Computed values

Sc₃CoGaAl₂SnGe (space group Ima2, #46); DFT-HSE06; cell volume V (36 atoms): 639.6 Å³; volume per atom: 17.77 Å³
SnGeSb2Te3Se2 (space group Cm); MACE-MPA-0 (machine-learned potential); cell volume V: 572.0 Å³; number of formula units Z: 2; volume per atom: 31.78 Å³
ScMg3Ag4 (space group P4/mmm); DFT-r2SCAN; cell volume V: 148.6 Å³; number of atoms in the cell: 8
U₅P₂S₃ (space group R-3m, #166); DFT-r2SCAN; cell volume V (hexagonal axes): 666.3 Å³; number of formula units Z: 3; volume per atom: 22.21 Å³
KMo₂(P₂O₇)₂ (space group P-1, #2); r²SCAN+U; cell volume V (21 atoms): 283.5 Å³; volume per atom: 13.50 Å³
Hf₅Ti (space group P-62m, #189); DFT-r2SCAN; cell volume V (6 atoms): 129.2 Å³; volume per atom: 21.53 Å³
CdZn₃SeS₂Te (space group Cm, #8); Stillinger-Weber (force field); cell volume V: 381.8 Å³; number of formula units Z: 2; volume per atom: 23.86 Å³
BaZn (space group Pm-3m); PET-OMat-S (machine-learned potential); cell volume V: 70.17 Å³; number of formula units Z: 1; volume per atom: 35.09 Å³